Calculations on PtSe8Zr3 (P-3m1) with r²SCAN+D3(BJ) yield a volume of the unit cell of 293.0 Å³ and a number of formula units Z of 1.

With DFT-r2SCAN, we obtain for Zr2BiSb3 (P21/m) a volume of the unit cell of 298.4 Å³, a number of atoms in the cell of 12 and a volume per atom of 24.87 Å³.

Calculations on F6MnZn (R-3) with DFT-PBEsol yield a cell volume V (hexagonal axes, Z = 3) of 286.0 Å³ and a volume per atom of 11.92 Å³.

With SevenNet-0 (machine-learned potential), we obtain for O2Si (P6322) a conventional cell volume (Z = 4) of 195.2 Å³.

Calculations on realgar (As4S4) (P21/c) with optB86b-vdW yield a cell volume of 785.6 Å³ and a number of formula units Z of 4.

Calculations on AlBaFGe (P4/nmm) with DFT-r2SCAN yield a unit cell volume (8 atoms) of 176.8 Å³.

With DFT-r2SCAN, we obtain for ScCoSb (P63mc) a unit cell volume of 109.0 Å³, a number of formula units Z of 2 and a volume per atom of 18.17 Å³.

Calculations on zinc-blende GaSb (F-43m) with WC yield a unit-cell volume of 228.3 Å³ and a number of formula units Z of 4.

With DFT-PBE, we obtain for ordered Na0.8Li0.2Br (I4/mmm) a volume of the unit cell (20 atoms) of 526.1 Å³.

Calculations on Ag2CdCl6Sr (R3) with DFT-HSE06 yield a cell volume (hexagonal axes, 30 atoms) of 796.6 Å³.

With DFT-PBEsol, we obtain for L12 FePd3 (Pm-3m) a cell volume V of 55.97 Å³ and a number of formula units Z of 1.

Calculations on C34H28CoN4O10 (P-1) with r²SCAN+rVV10 yield a unit cell volume (Z = 1) of 717.6 Å³.

Calculations on Cu2RuW (I4/mmm) with MACE-MPA-0 (machine-learned potential) yield a unit cell volume (Z = 2) of 107.8 Å³.

With DFT-HSE06, we obtain for V3Rh2 (C2/c) a unit cell volume (20 atoms) of 266.5 Å³.

With DFT-r2SCAN, we obtain for HoPt3 (Pm-3m) a unit-cell volume (4 atoms) of 67.72 Å³.

Calculations on InW3 (Fm-3m) with PET-MAD-S 1.6 (machine-learned potential) yield a volume of the conventional unit cell of 270.2 Å³, a number of atoms in the cell of 16 and a volume per atom of 16.89 Å³.

Calculations on AgSiYb (P-62m) with DFT-r2SCAN yield a unit-cell volume (Z = 3) of 178.0 Å³.

Calculations on LiSbSr (Pnma) with r²SCAN+rVV10 yield a unit-cell volume (12 atoms) of 325.7 Å³ and a volume per atom of 27.14 Å³.

Calculations on BiCs2Li4Sb (Pmm2) with HSEsol+SOC yield a volume of the conventional unit cell (Z = 1) of 252.1 Å³.

Calculations on BBr2Ca2O3Rb (R32) with DFT-PBEsol yield a unit cell volume (hexagonal axes, Z = 3) of 780.6 Å³.

Calculations on Y2Sc2AlInN6 (P2/m) with MACE-MPA-0 (machine-learned potential) yield a unit cell volume of 149.2 Å³ and a number of formula units Z of 1.

Calculations on GeHfO3 (P4mm) with DFT-HSE06 (remark: doubtful: two programs disagree under PBEsol) yield a volume of the unit cell of 67.81 Å³ and a number of formula units Z of 1.

Calculations on FeLiO4P (R-3) with PET-OMat-S (machine-learned potential) (remark: not the ground state) yield a cell volume V (hexagonal axes) of 500.2 Å³, a number of atoms in the cell of 42 and a volume per atom of 11.91 Å³.

Calculations on Na2IrC2 (P-3m1) with DFT-r2SCAN yield a unit cell volume (5 atoms) of 94.95 Å³.

With PBEsol+D3, we obtain for Ga2PBr (R3m) a unit cell volume (hexagonal axes) of 302.3 Å³ and a number of atoms in the cell of 12.

With r²SCAN+D3(BJ), we obtain for Hg2SeTe (P3m1) a volume of the conventional unit cell of 128.6 Å³ and a number of formula units Z of 1.

Calculations on N3Ta2V (P-62m) with DFT-r2SCAN yield a unit cell volume of 64.92 Å³, a number of atoms in the cell of 6 and a volume per atom of 10.82 Å³.

Calculations on MoS4Se4W3 (Pm) with PET-OMat-S+D3(BJ) (machine-learned potential) yield a volume of the unit cell of 225.3 Å³ and a number of formula units Z of 1.

With DFT-r2SCAN, we obtain for AgInHfS3 (Cmcm) a conventional cell volume (24 atoms) of 559.2 Å³.

Calculations on F3Na (R-3m) with DFT-PBEsol yield a volume of the conventional unit cell (hexagonal axes) of 140.6 Å³ and a number of formula units Z of 3.

Calculations on GeSiO4 (P63mc) with DFT-PBEsol yield a cell volume V of 231.9 Å³ and a number of atoms in the cell of 12.

With DFT-PBEsol, we obtain for Fr5Br2I3 (C2/m) a unit cell volume (20 atoms) of 1096 Å³.